* KSO2Br (No. 59): r2SCAN+rVV10 energy separation between the two highest valence bands 0.00 eV
* Ba2MnAs2 (No. 72): r2SCAN+rVV10 calculated band gap 0.9 eV
* CeTi2O6 (C2/c): r2SCAN average volume of cerium atoms by Bader partitioning 15.4 Å3, average volume of titanium atoms by Bader partitioning 6.8 Å3, average volume of oxygen atoms by Bader partitioning 12.8 Å3
* Sr3Sc2O5S (No. 123): N12 (remark: doubtful) directional harmonic mean hole mass ⟨1/mh*⟩⁻¹ 1.020 m_e
* CdGaSbSe (No. 160), calculated at 300 K: r2SCAN+rVV10 size of cubic forces relative to harmonic forces in per cent for classical thermal motion 19, percentage contribution of four-phonon processes to the scattering of heat-carrying phonons 19, coherence contribution to lattice thermal conductivity in percent 1
* Sr2ZnGa3 (No. 69): r2SCAN CIE 1976 lightness 77, a* value 5, colour coordinate b* 31, chroma (C*ab) 32
* PuIBrF (No. 160): HSE06 calculated band gap 2.6 eV
* crystalline HfAlN2 on amorphous ZrO2 with 2 O/nm² between them: r2SCAN (remark: a learned potential made the glass; this method failed its lab check) effective work function (EWF) 3.632 eV
* La3AgSnS7 (No. 173): r2SCAN Raman shift of the strongest line 340 cm^-1, percentage contribution of the strongest mode to the total integrated Raman intensity 41, Raman efficiency (strongest line) 1900 ×10⁻⁹ per cm per sr, total Raman scattering efficiency S 4600 ×10⁻⁹ per cm per sr, average electronic dielectric constant 6.81
* CuMoO4 (No. 63): HSE06 calculated band gap 3.7 eV
* CmPtAs (No. 187): r2SCAN size of the spin moment μS per curium atom with spin-orbit interaction included 6.73 μ_B, total spin magnetic moment with spin-orbit coupling 6.96 μB per formula unit
* Lu3AlO6 (No. 148): r2SCAN ωLO,max 676 cm^-1
* Ir3PtCoNi (Pm), 1 + 1 superlattice: PBEsol+DMFT largest local d moment surviving at long times in the paramagnet 1.400 μ_B, max. d-shell μ_inst 1.820 μ_B, QP mass enhancement 2.093
* CuZn3W4O16 (P2): r2SCAN convex hull distance ΔE_hull 7 meV/atom, atomisation energy per atom 5.62 eV/atom, density ρ 7.91 g/cm^3, formation energy per atom including spin-orbit coupling -2.039 eV/atom, atomization energy per atom with SOC 5.55 eV/atom
* delta-Mg(BH4)2, p-type carriers: r2SCAN+SOC maximum PF/τ at 300 K 27 ×10¹⁰ W/(m K² s), maximum PF/τ at 600 K 32 ×10¹⁰ W/(m K² s), maximum PF/τ at 900 K 32 ×10¹⁰ W/(m K² s)
* Sr2MgAg (P4/mmm): r2SCAN elastic stiffness constant C11 41.0 GPa, elastic stiffness constant C12 15.4 GPa, elastic stiffness constant C13 20.3 GPa, elastic stiffness constant C33 31.0 GPa, elastic stiffness constant C44 13.5 GPa, elastic stiffness constant C66 16.6 GPa